Calculated properties

[r2SCAN meta-GGA] MnCu2Zn in P4/mmm: magnetic moment per formula unit = 0.00 μB